Computed values

crystal  space group  functional  result
Sc6In2C  No. 225  r2SCAN  distance to the convex hull 13 meV atom⁻¹; cohesive energy 4.67 eV atom⁻¹; electronic density of states at the Fermi level N(EF) 0.62 per eV per atom; band-structure Sommerfeld coefficient γ_band 13.23 mJ/(mol K²); D_calc 4.53 g/cm³
Fe5Al6  Immm  r2SCAN  distance to the convex hull 48 meV atom⁻¹; cohesive energy 4.28 eV atom⁻¹; electronic density of states at the Fermi level N(EF) 0.40 per eV per atom; band-structure Sommerfeld coefficient γ_band 10.3 mJ/(mol K²); D_calc 5.02 g/cm³
Sn4Sb3Te  No. 65  r²SCAN+rVV10  distance to the convex hull 17 meV atom⁻¹; cohesive energy 3.16 eV atom⁻¹; electronic density of states at the Fermi level N(EF) 0.41 per eV per atom; band-structure Sommerfeld coefficient γ_band 7.68 mJ/(mol K²); D_calc 6.92 g/cm³; ΔEf with SOC -0.060 eV atom⁻¹
CrAg3Se4  P-43m  PBEsol+DMFT  linear specific heat coefficient γ 57.208 mJ/(mol K²)
Sr3Pd4In4  No. 71  r2SCAN  distance to the convex hull 13 meV atom⁻¹; cohesive energy 3.56 eV atom⁻¹; electronic density of states at the Fermi level N(EF) 0.42 per eV per atom; band-structure Sommerfeld coefficient γ_band 11.0 mJ/(mol K²); D_calc 7.24 g/cm³
ZrNi2B2  No. 139  PBEsol+DMFT  linear specific heat coefficient γ 7.400 mJ/(mol K²)
MnNi6Ge  No. 123  r2SCAN  distance to the convex hull 18 meV atom⁻¹; cohesive energy 4.58 eV atom⁻¹; electronic density of states at the Fermi level N(EF) 0.55 per eV per atom; band-structure Sommerfeld coefficient γ_band 10.32 mJ/(mol K²); D_calc 8.95 g/cm³
Sc3Ni2Si3  No. 63  r2SCAN  S_vib(50 K) 8.8 J/(mol K); S_vib(100 K) 47.2 J/(mol K); S_vib(200 K) 134.4 J/(mol K); S_vib(298 K) 201.6 J/(mol K); S_vib(600 K) 332.8 J/(mol K); S_vib(1000 K) 432.8 J/(mol K)
VNbCSn  No. 187  PBEsol+DMFT  linear specific heat coefficient γ 6.544 mJ/(mol K²)
ZnFeAlO4  No. 74  r²SCAN+U  Cv(50 K) 10.5 J/(mol K); Cv(100 K) 39.2 J/(mol K); Cv(200 K) 94.5 J/(mol K); Cv(298 K) 126.7 J/(mol K); Cv(600 K) 160.3 J/(mol K); Cv(1000 K) 169.4 J/(mol K)
Sc2V4Cu3C3  No. 15  r2SCAN  distance to the convex hull 42 meV atom⁻¹; cohesive energy 5.55 eV atom⁻¹; electronic density of states at the Fermi level N(EF) 0.76 per eV per atom; band-structure Sommerfeld coefficient γ_band 21.6 mJ/(mol K²); D_calc 5.85 g/cm³
Fe2Al3Si  Fd-3m  r2SCAN  distance to the convex hull 8 meV atom⁻¹; cohesive energy 4.38 eV atom⁻¹; electronic density of states at the Fermi level N(EF) 0.32 per eV per atom; band-structure Sommerfeld coefficient γ_band 4.50 mJ/(mol K²); D_calc 4.75 g/cm³